First-principles data

Compound, Space group, Case, Functional, Remark, Result, expt.
BaYAgSe3, Cmcm, -, r2SCAN+rVV10 and r2SCAN, -, Frohlich constant for electrons 1.77; electron-polaron binding energy E_b 41 meV; conduction-band polaron mass 0.95 m₀; valence-band Fröhlich constant 1.57; h⁺ polaron binding energy 37 meV; polaron-renormalised hole mass 0.68 m₀, -
NiCu₂, P3̄m1, [112̄0] axis strained uniaxially by +1.5%, r2SCAN, -, lattice constant a 2.490 Å; lattice parameter c 6.126 Å; crystallographic density D_x 9.280 g/cc; mean nearest-neighbour distance 2.486 Å; shortest center-to-vertex distance in the Ni coordination polyhedron 2.486 Å; longest Ni bond length in the first coordination shell 2.530 Å, -
NaPO3NH3, P63, electrons, r2SCAN+SOC, -, peak thermoelectric power factor per relaxation time at 300 K 3.0 ×10¹⁰ W/(m K² s); peak thermoelectric power factor per relaxation time at 600 K 8.3 ×10¹⁰ W/(m K² s); peak thermoelectric power factor per relaxation time at 900 K 15 ×10¹⁰ W/(m K² s), -
4H-SiC, -, "gallium-on-carbon substitution (Ga(C)), 2b position, fractional coordinates 1/3, 2/3, 0.44", r2SCAN with HSE06 band edges, further charges may be stable, (-/0) CTL above the VBM 1.81 eV; (-/0) CTL below the CBM 1.33 eV, "SiC (4H, P63mc): defect level above the valence band = 0.3 eV (for Ga, acceptor), defect level above the valence band = 267 meV (for Ga, acceptor, photoluminescence)"
TlNp2F8, C2/m, -, r2SCAN, -, net spin moment 0.64 μ_B/atom, -
Ti₇SnO, P3m1, -, r2SCAN, -, mean atomic volume 15.9 Å3/atom, -
TaPdGeSi, Pmn2₁, -, HSE06, -, softest optical mode frequency at q = 0 (negative if unstable) 63.41 cm⁻¹, -
SrCdB₂O₅, C2/c, -, r2SCAN, -, root-mean-square displacement of boron atoms along a at 298 K 0.080 Å; root mean square displacement (RMSD) of B along the crystallographic b axis at 298 K 0.085 Å; rms vibrational amplitude of boron in the c direction at 298 K 0.080 Å; root-mean-square displacement of oxygen atoms along a at 298 K 0.094 Å; root mean square displacement (RMSD) of O along the crystallographic b axis at 298 K 0.106 Å; rms vibrational amplitude of oxygen in the c direction at 298 K 0.091 Å, -
Re(0001) on TaN-ended TaN(10−11) (tungsten carbide structure), -, -, r2SCAN+rVV10, -, work of separation (WoS) 4.15 J/m2; interfacial work of adhesion (bounded above by 2γ of the metal) 4.15 J/m2; wetting angle 73 °; interfacial distance 2.04 Å, -
Y3RuBi, P21/m, -, r2SCAN+rVV10, -, DOS at E_F with SOC 0.57 per eV per atom, -
NbF, C2/m, -, r2SCAN, -, crystallographic density D_x 6.49 g/cc; E_compound − E_competing phases 98 meV atom⁻¹; energy of cohesion 5.67 eV/atom; density of states at the Fermi energy 0.23 per eV per atom, -
LiScOS, P2₁/c, -, r2SCAN, -, mean Bader basin volume V_Bader of Li 3.6 Å^3; mean Bader basin volume V_Bader of Sc 9.2 Å^3; mean Bader basin volume V_Bader of O 15.5 Å^3; mean Bader basin volume V_Bader of S 31.1 Å^3, -
ZnPtTeO₆, P3̄1c, conduction electrons, r2SCAN+SOC, -, peak thermoelectric power factor per relaxation time at 300 K 12 ×10¹⁰ W/(m K² s); peak thermoelectric power factor per relaxation time at 600 K 25 ×10¹⁰ W/(m K² s); peak thermoelectric power factor per relaxation time at 900 K 32 ×10¹⁰ W/(m K² s), -
Cu₁₅Mg₈GeO₃₂, P1, -, r2SCAN+U, -, crystallographic density D_x 4.63 g/cc; E_compound − E_competing phases 112 meV atom⁻¹, -
NiZr₆Cl₁₅, Im3̄m, -, r2SCAN, -, average spin moment per Ni atom including induced moments 0.96 Bohr magnetons, -
Sm₃Cu₄Ge₄, Immm, -, r2SCAN, -, elongation of the Wulff shape 1.03; flatness of the Wulff construction 1.135; percentage area of the main crystallographic form in the equilibrium habit 35 %; ⟨γ⟩_Wulff 1.30 J/m2; formation energy of a 5-nanometer particle -0.497 eV/atom; Wulff shape sphericity Ψ 0.95, -
InGeWO₆, P4₂nm, at T = 600 K, r2SCAN+U, -, median mean free path Λ of thermal energy carriers 26 nm; median group speed of heat-conducting phonon modes 3.4 km s⁻¹; median phonon lifetime (heat-carrying modes) 5.9 ps, -
"junction between aluminum antimonide and InAlSb (In fraction 0.1875), coherently strained to (001)-oriented GaSb", -, -, HSE06+SOC, -, CBO (In₀.₁₈₇₅Al₀.₈₁₂₅Sb relative to AlSb) -0.007 eV; VBO (AlSb relative to In₀.₁₈₇₅Al₀.₈₁₂₅Sb) -0.141 eV; calculated energy gap of AlSb 1.456 eV; calculated energy gap of In₀.₁₈₇₅Al₀.₈₁₂₅Sb 1.307 eV, -
SrInP, P3m1, -, PBEsol, -, formation energy from the elements -0.69 eV/atom, -
Mn2SiTe4, I-4, -, r2SCAN+rVV10, -, incompressibility 33 GPa, -
Sc₃ZnO, C2/m, -, r2SCAN, -, hyperbolic bandwidth 0.00 eV; mean imaginary part of the interband dielectric function from 800 to 2500 nm 35, -
hexagonal WC, -, [112̄0] axis strained uniaxially by +3%, r2SCAN, -, DOS within ~0.2 eV of E_F 0.135 states/eV per atom; E(ε) − E(0) 16.83 meV atom⁻¹; uniaxial stress σ (positive in tension) 17.16 GPa, -
TiTaMn, Imma, -, r2SCAN+SOC, -, magneto-crystalline anisotropy energy density K_MCA 1.37 MJ/m³; magnetocrystalline anisotropy (MCA) 0.41 meV per magnetic atom; spin-only saturation magnetization μ₀M_s 0.12 T, -
TiSi2-type TiGe₂, -, +0.5% biaxial strain parallel to (010), rVV10+SOC, -, calculated E_gap 0.00 eV, "unstrained TiGe2 (Fddd): band gap = 0 eV (metallic, no gap)"